Calculated properties

Crystal & Symmetry & Theory & Result \\
\hline
Ag₂Ga₂Sn & C2/m & DFT (r2SCAN) & elastic stiffness constant C46 1.4 GPa \\
Ba2TeSe3 & Immm & r2SCAN+rVV10 & elastic stiffness constant C44 16.8 GPa; elastic stiffness constant C55 7.8 GPa; elastic stiffness constant C66 10.3 GPa \\
SmOF & Pnma & DFT (r2SCAN) & elastic stiffness constant C11 174 GPa; elastic stiffness constant C12 81.1 GPa; elastic stiffness constant C13 114 GPa; elastic stiffness constant C22 211 GPa; elastic stiffness constant C23 121 GPa; elastic stiffness constant C33 250 GPa \\
CoGe₂ & Pnnm & DFT (r2SCAN) & elastic stiffness constant C11 150 GPa; elastic stiffness constant C12 92.4 GPa; elastic stiffness constant C13 90.4 GPa; elastic stiffness constant C22 269 GPa; elastic stiffness constant C23 56.2 GPa; elastic stiffness constant C33 130 GPa \\
MoGaGe & P3₂12 & DFT (r2SCAN) & elastic stiffness constant C11 328 GPa; elastic stiffness constant C12 75.2 GPa; elastic stiffness constant C13 92.9 GPa; elastic stiffness constant C33 406 GPa; elastic stiffness constant C44 106 GPa; elastic stiffness constant C15 -3.1 GPa \\
CuMgZn₂Se₄ & I4̄2m & DFT (r2SCAN) & elastic stiffness constant C11 70.2 GPa; elastic stiffness constant C12 57.1 GPa; elastic stiffness constant C13 55.0 GPa; elastic stiffness constant C33 77.5 GPa; elastic stiffness constant C44 25.0 GPa; elastic stiffness constant C66 21.5 GPa \\
HfZrSi₄ & Amm2 & DFT (r2SCAN) & elastic stiffness constant C11 299 GPa; elastic stiffness constant C12 91.2 GPa; elastic stiffness constant C13 70.8 GPa; elastic stiffness constant C22 254 GPa; elastic stiffness constant C23 78.4 GPa; elastic stiffness constant C33 190 GPa \\
Ti₂P & Pnma & DFT (r2SCAN) & elastic stiffness constant C11 287 GPa; elastic stiffness constant C12 119 GPa; elastic stiffness constant C13 75.2 GPa; elastic stiffness constant C22 257 GPa; elastic stiffness constant C23 105 GPa; elastic stiffness constant C33 321 GPa \\
Mg₁₅Al & P6̄m2 & DFT (r2SCAN) & elastic stiffness constant C11 75.1 GPa; elastic stiffness constant C12 28.3 GPa; elastic stiffness constant C13 21.2 GPa; elastic stiffness constant C33 82.2 GPa; elastic stiffness constant C44 20.1 GPa \\
Ba₂FeAs₂ & Ibam & r2SCAN+rVV10 & elastic stiffness constant C11 73.8 GPa; elastic stiffness constant C12 28.5 GPa; elastic stiffness constant C13 26.1 GPa; elastic stiffness constant C22 80.8 GPa; elastic stiffness constant C23 16.9 GPa; elastic stiffness constant C33 88.5 GPa \\
TiRhIrGa & I4̄m2 & DFT (r2SCAN) & elastic stiffness constant C11 343 GPa; elastic stiffness constant C12 182 GPa; elastic stiffness constant C13 180 GPa; elastic stiffness constant C33 345 GPa; elastic stiffness constant C44 115 GPa; elastic stiffness constant C66 164 GPa \\
PbS2 & Pa-3 & r2SCAN+rVV10 & elastic stiffness constant C11 69.6 GPa; elastic stiffness constant C12 38.2 GPa; elastic stiffness constant C44 5.5 GPa \\